DFT results

According to r2SCANh, rhombohedral Ca2 H7 La1 (R3m, no. 160) has a magnetic moment of 0.00 μB per formula unit.
According to PW91, L10 NiFe (P4/mmm) has a net magnetic moment per formula unit of 3.34 μB.
According to hybrid DFT (HSE06), orthorhombic Ag1 Ga1 Mg1 Se3 (C222_1, no. 20) has a total magnetic moment of 0.00 μB/formula unit.
At the DFT (r2SCAN) level, tetragonal Au6 Hf1 Y1 (P4mm, no. 99) shows a magnetic moment per formula unit of 0.00 μB.
At the DFT (r2SCAN) level, rhombohedral Ba1 I1 Sb1 Sr1 (R3m, no. 160) shows a total magnetic moment of 0.00 μB per formula unit.
According to DFT (r2SCAN), spinel Y2MgS4 (Fd-3m, no. 227) has a net moment per formula unit of 0.00 μB.
At the DFT (PBE) level, cubic ytterbium hexaboride (YbB6) (Pm-3m, no. 221) shows a magnetic moment of 0.00 μB per formula unit.
According to r2SCAN+rVV10, ZrCoNi2P (I-4m2) has a total spin moment per formula unit of 1.81 μB.
At the DFT (r2SCAN) level, orthorhombic Mn2 Si3 Y3 (Cmcm, no. 63) shows a net moment of 0.00 μB/formula unit.
At the r2SCAN+U+rVV10 level, rhombohedral Ca1 Cl6 Mn1 Tl2 (R-3, no. 148) shows a magnetic moment per formula unit of 0.00 μB.
At the DFT (PBEsol) level, tetragonal C5 Fe2 Ga1 Ti5 (P4/mmm, no. 123) shows a net magnetic moment of 0.00 μB per formula unit.
At the DFT (r2SCAN) level, orthorhombic Ag4 Sb4 Sr3 (Immm, no. 71) shows a magnetic moment of 0.00 μB/formula unit.
According to r2SCAN+rVV10, NiAs-type titanium arsenide has a net magnetic moment of 0.00 μB per formula unit.
At the PBE+U level, orthorhombic Bi16 Ca3 Eu1 (Imm2, no. 44) (remark: another spin order may be lower) shows a magnetic moment of 7.08 μB per formula unit.
At the r2SCANh level, tetragonal F6 Mo1 W1 (P4/mmm, no. 123) shows a net moment per formula unit of 0.00 μB.
At the r2SCAN+rVV10 level, hexagonal Ca2 Na1 P1 (P6_3/mmc, no. 194) shows a magnetic moment of 0.00 μB/formula unit.
According to DFT (r2SCAN), orthorhombic Cr1 Lu1 Se3 (Cmcm, no. 63) has a net magnetic moment per formula unit of 3.0 μB.
At the r2SCAN+rVV10 level, (NO)(AsF6) (P1) shows a net moment per formula unit of 0.00 μB.
At the DFT (r2SCAN) level, orthorhombic Ag1 Al2 Hg1 Sb1 Te3 (Pmm2, no. 25) shows a total magnetic moment of 0.00 μB/formula unit.
At the DFT-LDA level, cubic Mn3 Pt1 (Pm-3n, no. 223) (remark: not the ground state) shows a magnetic moment per formula unit of 0.61 μB.
According to hybrid DFT (HSE06), orthorhombic Li2 Mg1 S4 Si1 (Pmn2_1, no. 31) has a total magnetic moment per formula unit of 0.00 μB.
At the r2SCAN+rVV10 level, rhombohedral Ba2 Br1 N1 (R-3m, no. 166) shows a magnetic moment per formula unit of 0.00 μB.
According to r2SCAN+rVV10, orthorhombic Cl5 Dy3 S2 (Pnma, no. 62) (remark: 4f moments left out) has a magnetic moment of 0.00 μB per formula unit.
According to r2SCANh, PbTi2O6 (C2/m) has a net magnetic moment of 0.00 μB per formula unit.
At the DFT (PBEsol) level, orthorhombic Ge3 Hf3 Mo2 Re1 (Amm2, no. 38) shows a magnetic moment of 0.00 μB per formula unit.
According to PBE+U, cubic Cr3 F12 Sb1 (Im-3m, no. 229) (remark: another spin order may be lower) has a total spin moment of 2.99 μB/formula unit.
At the hybrid DFT (HSE06) level, tetragonal O10 Sn4 Ti1 (P4_2/mnm, no. 136) shows a magnetic moment of 0.00 μB/formula unit.
At the DFT (r2SCAN) level, hexagonal Cu3 Ga1 In2 (P6/mmm, no. 191) shows a magnetic moment per formula unit of 0.00 μB.
At the vdW-DF3-opt2 level, trigonal In3 Mo1 Nb1 S4 (P3m1, no. 156) shows a total magnetic moment of 0.00 μB per formula unit.
At the r2SCAN+D4 level, ZrNF (Pnma) shows a magnetic moment of 0.00 μB/formula unit.
According to DFT (r2SCAN), monoclinic Co4 Pd1 Pt3 (Cm, no. 8) (remark: another spin order may be lower) has a total spin moment per formula unit of 9.72 μB.
According to rev-vdW-DF2, cubic Ga3 Ru4 W1 (Im-3m, no. 229) has a total spin moment of 0.00 μB per formula unit.